| compound | symmetry | method | result |
|---|---|---|---|
| LaOs₃IrAs₁₂ | R-3, #148 | r2SCAN | unit cell volume (hexagonal axes) 944.5 Å³; number of formula units Z 3 |
| Na₅HCl₄ | R-3m, #166 | HSE06 | conventional cell volume (hexagonal axes, 30 atoms) 633.6 Å³ |